Computed values

We ran r2SCAN meta-GGA on the (10-1) surface plane of monoclinic KTaS5 in P21/c and found that its surface energy is 0.16 J/m². We ran r2SCAN meta-GGA on the (10-10) surface of LiNi2Sn2 in P-3m1 (no spin) and found that its surface energy is 0.94 J/m². When the (210) surface plane of orthorhombic TaRhCu in Pnma is calculated with r2SCAN meta-GGA, the surface energy is 2.16 J/m². When the (110) surface plane of tetragonal Ca3Mg2Ag in P4/mmm (t_film = 5.2 Å) is calculated with r2SCAN+D3(BJ), the surface energy is 0.68 J/m². We ran r2SCAN meta-GGA on the (0001) surface plane of hexagonal Zr10Al3Sb3 in P-62m and found that its surface energy is 1.51 J/m². When the (100) surface plane of orthorhombic ZrSnO4 in Cmmm is calculated with r2SCAN meta-GGA, the surface energy is 1.15 J/m². When the (100) surface plane of monoclinic V5Ru2 in C2/m (t_film = 9.3 Å) is calculated with r2SCAN meta-GGA, the surface energy is 3.37 J/m². When the (110) surface plane of cubic PtAlSi in F-43m is calculated with r2SCAN meta-GGA, the surface energy is 1.53 J/m². When the (100) surface plane of cubic Y3GaN in Pm-3m is calculated with r2SCAN meta-GGA, the surface energy is 1.14 J/m². We ran r2SCAN meta-GGA on the (110) surface plane of cubic Y3AlC in Pm-3m (outermost layer half a layer of Y, subsurface YAlC) and found that its surface energy is 1.38 J/m². When the (010) surface plane of orthorhombic MgNb2S4 in Pnnm (outermost layer half a layer of Mg, subsurface 2 S) is calculated with r2SCAN meta-GGA, the surface energy is 0.82 J/m². We ran r2SCAN meta-GGA on the (111) surface plane of double perovskite Sr2MgUO6 and found that its surface energy is 1.14 J/m². We ran r2SCAN meta-GGA on the (21-31) surface of Cs4(CN)Br3 in R3m and found that its surface energy is 0.15 J/m². When the (001) surface plane of orthorhombic BaHfSe3 in Cmcm (t_film = 5.2 Å) is calculated with r2SCAN meta-GGA, the surface energy is 0.34 J/m². When the (0001) surface plane of trigonal EuCd2Sb2 in P-3m1 (t_film = 14.9 Å) is calculated with HSE06 hybrid DFT (remark: doubtful: it includes the strain energy of another functional's geometry), the surface energy is 0.36 J/m². We ran r2SCAN+rVV10 on the (110) surface of Cs4O in I41/amd and found that its surface energy is 0.07 J/m². We ran r2SCAN+rVV10 on the (10-10) surface plane of trigonal CsMo3Cl7 in P-31c and found that its surface energy is 0.21 J/m². We ran DFT (PBEsol) on the (11-20) surface plane of trigonal Mg2Ti4CN in P-3m1 (t_film = 4.6 Å) and found that its surface energy is 2.11 J/m². When the (110) surface plane of tetragonal Lu2Cu2Sn in P4/mbm is calculated with r2SCAN meta-GGA, the surface energy is 1.38 J/m². We ran r2SCAN meta-GGA on the (103) surface of SrSc2F8 in I-42m and found that its surface energy is 0.57 J/m². We ran r2SCAN+rVV10 on the (110) surface plane of CsCl-type TlI and found that its surface energy is 0.25 J/m². When the (010) surface plane of orthorhombic K2CdTe2 in Ibam is calculated with r2SCAN+rVV10, the surface energy is 0.22 J/m². When the (110) surface of CuBS2 in I-42d is calculated with r2SCAN meta-GGA, the surface energy is 0.36 J/m². When the (11-20) surface of TiBeP in P63/mmc is calculated with r2SCAN meta-GGA, the surface energy is 0.99 J/m². When the (101) surface of MoMn3B4 in Pm is calculated with r2SCAN meta-GGA, the surface energy is 2.73 J/m². We ran r2SCAN meta-GGA on the (001) surface plane of tetragonal CrV2O7 in I-4m2 and found that its surface energy is 0.13 J/m². We ran r2SCAN meta-GGA on the (103) surface plane of tetragonal CuMgInTe3 in P-4 (remark: may be polar) and found that its surface energy is 0.40 J/m². We ran r2SCAN meta-GGA on the (101) surface plane of orthorhombic Co2C in Pnnm (outermost layer Co, subsurface C) and found that its surface energy is 1.90 J/m². When the (10-12) surface of Cu3VTe4 in P3m1 is calculated with r2SCAN+rVV10, the surface energy is 0.39 J/m². When the (100) surface of ZrAuIn in F-43m is calculated with r2SCAN meta-GGA, the surface energy is 1.74 J/m². When the (0001) surface plane of trigonal Pd25Ge9 in P-3 is calculated with r2SCAN+rVV10, the surface energy is 1.79 J/m². We ran r2SCAN+rVV10 on the (110) surface of Cs2TlAs3P4 in Cc (remark: may be polar) and found that its surface energy is 0.30 J/m².